HSE06 gives a manganese-on-titanium substitution in BaTi₄O₉ in Pmmn (site multiplicity 4, Wyckoff letter e, coordinates 0.25 0.63 0.25) (remark: further charges may be stable) an E_ZPL (hole capture, initial charge -1) of 2.37 eV, a reorganisation energy λ for hole capture by a centre of charge -1 of 1.27 eV, an avg. phonon energy (h⁺ capture at q = -1) of 78 meV, a Huang–Rhys factor S (lower bound, hole capture, q = -1) of 16.2, a classical nonradiative hole-trapping barrier (defect charge -1 before capture) of 0.24 eV and an emission maximum assuming radiative hole capture by a center of charge -1 of 1.10 eV.

r²SCAN gives Ca₂Cu₃AgSb₄ in P4̄m2 a mean Bader atomic volume of calcium of 15.4 Å^3, a mean Bader atomic volume of copper of 17.0 Å^3, a mean Bader atomic volume of silver of 21.3 Å^3 and a mean Bader atomic volume of antimony of 30.2 Å^3.

r²SCAN predicts that cubic Ag₃PO₄ (100) (terminated by half a plane of Ag, with 2 O beneath) has an outward relaxation of surface Ag atoms relative to the slab center of -0.41 Å.

r²SCAN+rVV10 predicts that Sr₆Sb₃O₂ in I4/mmm has a C11 of 63.3 GPa, a C12 of 43.8 GPa, a C13 of 27.4 GPa, a C33 of 78.9 GPa, a C44 of 20.0 GPa and a C66 of 37.6 GPa.

HSE06 gives La₂SnSe₅ in Pbam a calculated electronic band gap of 0.00 eV. Measurements on La2SnSe5 (phase not stated) find an optical gap of 1.65 eV.

r²SCAN gives Ti₂NbAl₉ in I4/mmm a density of states within about 0.4 eV of the Fermi energy of 0.333 states/eV per atom.

PET-OMat-S (machine-learned potential) gives Sc2ZrTiCu8 in I4/mmm a bulk modulus K of 114 GPa.

r²SCAN gives DyPt₃B in P4mm a ⟨ε_2^inter⟩ (800–2500 nm) of 28.

r²SCAN gives FePd₆Te in P4/mmm a magnetisation μ_0M of 0.42 T and a P(E_F) of -50 %.

r²SCAN+rVV10 predicts that Rb₂CuScCl₆ in Fm3̄m has an electron effective mass m* of 7.70 m_e.

r²SCAN predicts that KBa7Ni8O24 in P-6m2 has a formation energy per atom of -1.84 eV/atom.

r²SCAN gives SrMnIrAs₂ in I4̄m2 a mean Bader atomic volume of strontium of 18.9 Å^3, a mean Bader atomic volume of manganese of 11.8 Å^3, a mean Bader atomic volume of iridium of 22.6 Å^3 and a mean Bader atomic volume of arsenic of 23.7 Å^3.